Simulation summary

| Compound | Space group | Case | Functional | Remark | Result |
|---|---|---|---|---|---|
| Ca2FeN2(20-1) surface | C2/m, #12 | terminated by Ca over CaN2, from the bulk band edges | r²SCAN | - | surface electron affinity 1.49 eV |
| Mg2V2O7 | P-1 | (001) surface, ending in O over O, Mg and V, from the bulk band edges | HSE06 | - | surface electron affinity 3.96 eV |
| ordered Hf0.5Ti0.5Se2 | - | sheet | HSE06 | - | electron affinity 5.13 eV |
| Cu2CdGeTeSe3(001) surface | Cm, #8 | terminated by half a plane of Cu over 2 Se, from the bulk band edges | HSE06 | - | surface electron affinity 4.51 eV |
| Ba2FeGe2O7(100) surface | P-421m, #113 | terminated by Ba over O and GeO, from the bulk band edges | HSE06 | - | surface electron affinity -0.32 eV |
| Pb2Sn2SSe3 | P4mm | (110) surface, 6.0 Å film | sX-LDA | - | surface electron affinity 3.22 eV |
| Mn2O(BO3) | P21/c, #14 | (10-1) surface, terminated by Mn2O3B over O, from the bulk band edges | HSE06 | - | surface electron affinity 3.11 eV |
| RhPCl2 | - | As_P center in a sheet, substitution level 1/9 | r²SCAN | doubtful | electron affinity 5.22 eV |
| hexagonal barium monoaluminate(0001) surface | P63, #173 | terminated by 3 Al over AlO3, from the bulk band edges | r²SCAN | - | surface electron affinity 1.80 eV |
| CoNb2O6 (cobalt niobate) | Pbcn, #60 | (010) surface, terminated by 6 O over Co, from the bulk band edges | r2SCAN+U | - | surface electron affinity 4.62 eV |
| BaGa2Sb2(100) surface | Pnma, #62 | terminated by GaSb over Sb, from the bulk band edges | HSE06 | - | surface electron affinity 4.23 eV |
| CsUAgSe3 | Cmcm | (110) surface, 4.0 Å film | r²SCAN | - | surface electron affinity 3.23 eV |
| sarcopside-type nickel orthophosphate(100) surface | - | terminated by O over NiPO2, from the bulk band edges | r2SCAN+U | - | surface electron affinity 4.33 eV |
| TlHF2(100) surface | I4/mcm, #140 | 8.8-Å-thick slab | r²SCAN | - | surface electron affinity 2.87 eV |
| CaNb2O4(102) surface | Pbcm, #57 | terminated by 2 Nb over Ca, from the bulk band edges | r²SCAN | - | surface electron affinity 2.39 eV |
| TmWO4Cl(111) surface | P-1, #2 | terminated by Tm over O, from the bulk band edges | r²SCAN | 4f levels left out | surface electron affinity 3.13 eV |
| SnPt3S4Se4 | Cm | sheet, 2 layers | optB88-vdW | doubtful | surface electron affinity 5.18 eV |
| Na2Ni(SeO4)2·2H2O | P-1 | (01-2) surface, ending in H over H, 2 O and Na, from the bulk band edges | r2SCAN+U | - | surface electron affinity 3.11 eV |
| Tl5Te2Cl(101) surface | I4/mcm, #140 | terminated by half a plane of Tl over Te, Tl, Cl, Tl, Te and 3 Tl, from the bulk band edges | r2SCAN+rVV10 | - | surface electron affinity 3.71 eV |
| InSbS4 | P2/m | (001) surface, ending in 2 S over InSb, from the bulk band edges | r2SCAN+rVV10 | - | surface electron affinity 6.03 eV |
| Na3Ca3InP4(10-10) surface | P63mc, #186 | terminated by Ca over 2 Na, from the bulk band edges | HSE06 | - | surface electron affinity 1.10 eV |
| Na2TeO3 (disodium tellurite) | P21/c, #14 | (011) surface, terminated by O over Te, from the bulk band edges | HSE06 | - | surface electron affinity 1.43 eV |
| AuAlS2(11-20) surface | P63/mmc, #194 | terminated by AuAlS2 over AuAlS2, from the bulk band edges | HSE06 | - | surface electron affinity 4.22 eV |
| La3MoO7(110) surface | Cmcm, #63 | terminated by half a plane of O over 2 O and La, from the bulk band edges | r2SCAN+U | - | surface electron affinity 3.31 eV |